Computed values

| compound | symmetry | theory | formation energy [eV/atom] |
|---|---|---|---|
| NbW3Te6Se2 | Pmm2 | r2SCAN+rVV10 | -0.30 |